DFT results

We ran DFT (r2SCAN) on F2In (C2/m, No. 12) and found that its electron mass (at 16° from [101]) is 0.45 m_e, its electron mass (along b) is 0.62 m_e and its electron mass (at 15° from [10−1]) is 0.75 m_e.

When F2GeO (Pnna, No. 52) is calculated with r²SCAN+rVV10, the electron mass (along b) is 0.58 m_e, the electron mass (along a) is 0.64 m_e and the electron mass (along c) is 0.66 m_e.

When CrO4Sb (P21/c, No. 14) is calculated with r²SCAN+U, the electron mass (at 8° from the normal to the bc plane) is 0.50 m_e, the electron mass (at 8° from c) is 0.55 m_e and the electron mass (along b) is 0.66 m_e.

When AsNa4Pu3S8 (R-3m, No. 166) is calculated with DFT (r2SCAN), the electron mass (in the ab plane) is 6.5 m_e.

When InO12P2STa (Cc, No. 9) is calculated with DFT (r2SCAN), the electron mass (at 2° from c) is 2.2 m_e, the electron mass (along b) is 4.0 m_e and the electron mass (at 2° from the normal to the bc plane) is 49 m_e.

We ran DFT (r2SCAN) on wurtzite-derived N3PZn2 and found that its electron mass (along c) is 0.31 m_e, its electron mass (along b) is 0.33 m_e and its electron mass (along a) is 0.37 m_e.

When O8RbTlW2 (P-3m1, No. 164) is calculated with DFT (r2SCAN), the electron mass (in the ab plane) is 6.7 m_e and the electron mass (along c) is 12 m_e.

We ran r²SCAN+rVV10 on CaMgTe2 (Pmmn) and found that its electron mass (along c) is 0.40 m_e, its electron mass (along a) is 0.47 m_e and its electron mass (along b) is 0.51 m_e.

When Mg7(HPO4)4(PO4)2 (P-1) is calculated with DFT (r2SCAN), the electron mass (at 6° from the normal to the ac plane) is 0.47 m_e, the electron mass (at 6° from c) is 0.50 m_e and the electron mass (at 18° from the normal to the bc plane) is 0.51 m_e.

When C6H6NNaO3S (P21/c, No. 14) is calculated with r²SCAN+rVV10, the electron mass (along c) is 1.6 m_e, the electron mass (along b) is 9.6 m_e and the electron mass (normal to the bc plane) is 24 m_e.

When Na8OBr3Cl3 (R-3m) is calculated with r²SCAN+rVV10, the electron mass (in the ab plane) is 0.47 m_e and the electron mass (along c) is 0.50 m_e.

When Ag2CaS4Sn (I-42m, No. 121) is calculated with r²SCAN+rVV10, the electron mass (in the ab plane) is 0.29 m_e and the electron mass (along c) is 0.26 m_e.

When Cu2O4PrY (P-3m1, No. 164) is calculated with DFT (r2SCAN), the electron mass (in the ab plane) is 0.72 m_e and the electron mass (along c) is 0.87 m_e.

We ran DFT (r2SCAN) on Ag2F6KY (R3, No. 146) and found that its electron mass (in the ab plane) is 0.59 m_e and its electron mass (along c) is 0.61 m_e.

We ran r²SCAN+rVV10 on C7H13NO4 (Pc, No. 7) and found that its electron mass (at 12° from a) is 3.3 m_e, its electron mass (along b) is 4.0 m_e and its electron mass (at 12° from the normal to the ab plane) is 25 m_e.

We ran DFT (r2SCAN) on CaLiO4V (Cmcm, No. 63) and found that its electron mass (along a) is 2.1 m_e, its electron mass (along b) is 3.4 m_e and its electron mass (along c) is 12 m_e.